Q: What does DFT (PBEsol) give for SrAl$_{2}$S$_{2}$Se$_{2}$ (space group Cccm)?
A: The unit cell volume is 685.4 Å³ and the number of atoms in the cell is 28.

Q: What does HSEsol give for LiMnPO$_{4}$ (space group Pnma)?
A: The unit cell volume is 293.4 Å³, the number of atoms in the cell is 28 and the volume per atom is 10.48 Å³.

Task: estimate the r2SCAN+rVV10 result for Al8Cr7Se20 (space group R3m).
Answer: unit cell volume (hexagonal axes, Z = 3) 2376 Å³

Q: What does r2SCAN meta-GGA give for the indium chromium vanadium oxide In$_{7}$CrV$_{8}$O$_{32}$ (space group C2/m)?
A: The unit cell volume is 1275 Å³ and the number of formula units Z is 2.

Task: estimate the r2SCAN meta-GGA result for the hafnium niobium tin carbide Hf$_{5}$Nb$_{13}$Sn$_{8}$C$_{12}$ (space group P2/m).
Answer: unit cell volume 571.9 Å³ and number of formula units Z 1

Q: What does PBE+U give for the strontium calcium titanium oxide SrCaTi$_{2}$O$_{6}$ (space group Cmmm)?
A: The unit cell volume (20 atoms) is 239.0 Å³ and the volume per atom is 11.95 Å³.

Q: What does PBE+D3 give for antifluorite Mg$_{2}$Sn (space group Fm-3m)?
A: The unit cell volume is 302.4 Å³ and the number of formula units Z is 4.

Q: What does DFT (PBE) give for scheelite-type KO$_{4}$I?
A: The unit cell volume (Z = 4) is 446.1 Å³ and the volume per atom is 18.59 Å³.

Q: What does r2SCAN meta-GGA give for the iridium gold boride Ir$_{3}$Au$_{2}$B$_{2}$ (space group P-4m2)?
A: The unit cell volume (Z = 1) is 92.12 Å³.

Q: What does r2SCAN meta-GGA give for the yttrium boride YB$_{4}$ (space group P4/mbm)?
A: The unit cell volume (Z = 4) is 202.6 Å³ and the volume per atom is 10.13 Å³.

Q: What does rev-vdW-DF2 give for the cesium calcium iridium hydride CsCaIrH$_{6}$ (space group F-43m)?
A: The unit cell volume is 520.5 Å³ and the number of atoms in the cell is 36.

Task: estimate the SevenNet-l3i5 (machine-learned potential) result for the mercury thallium lead bromide HgTl$_{2}$PbBr$_{4}$ (space group C2/m) (remark: doubtful: it relaxed to a cell whose proportions differ from the given one's by over 8%).
Answer: unit cell volume 621.4 Å³ and number of formula units Z 2

Task: estimate the DFT (PBEsol) result for ThAu intermetallic (space group Cmcm).
Answer: unit cell volume 201.0 Å³ and number of atoms in the cell 8

Q: What does DFT (PBEsol) give for RhCoZnSn intermetallic (space group F-43m)?
A: The unit cell volume is 223.1 Å³ and the number of formula units Z is 4.

Q: What does DFT-LDA give for the molybdenum bromide MoBr$_{3}$ (space group R-3c) (remark: not the ground state; doubtful)?
A: The unit cell volume (hexagonal axes) is 556.4 Å³ and the number of atoms in the cell is 24.

Q: What does DFT (PBEsol) give for the barium cadmium arsenide Ba$_{2}$CdAs$_{2}$ (space group Cmc2$_{1}$)?
A: The unit cell volume (Z = 4) is 628.5 Å³ and the volume per atom is 31.43 Å³.

Task: estimate the r2SCAN meta-GGA result for the molybdenum aluminum silicide Mo$_{2}$AlSi (space group Cmcm).
Answer: unit cell volume (16 atoms) 237.4 Å³ and volume per atom 14.84 Å³

Q: What does r2SCAN meta-GGA give for Hg(ClO$_{2}$)Br (space group P1)?
A: The unit cell volume is 119.9 Å³ and the number of formula units Z is 1.

Task: estimate the r2SCAN meta-GGA result for the barium gold arsenide BaAuAs (space group P6$_{3}$/mmc).
Answer: unit cell volume 165.3 Å³, number of atoms in the cell 6 and volume per atom 27.55 Å³

Q: What does DFT (PBEsol) give for Sc2Zn2SiGe (space group P-6m2)?
A: The unit cell volume (6 atoms) is 98.62 Å³ and the volume per atom is 16.44 Å³.

Task: estimate the r2SCAN+D4 result for GaHTe (space group Cmc2$_{1}$).
Answer: unit cell volume (12 atoms) 265.7 Å³

Q: What does r2SCAN meta-GGA give for Nb$_{4}$Li$_{3}$ intermetallic (space group P6/mmm)?
A: The unit cell volume (7 atoms) is 115.8 Å³.

Q: What does r2SCAN meta-GGA give for the calcium iridium boride Ca$_{3}$Ir$_{7}$B$_{2}$ (space group R-3m)?
A: The unit cell volume (hexagonal axes) is 563.8 Å³ and the number of atoms in the cell is 36.

Q: What does LAK give for the barium silicide BaSi$_{2}$ (space group Pnma)?
A: The unit cell volume is 350.2 Å³, the number of atoms in the cell is 12 and the volume per atom is 29.18 Å³.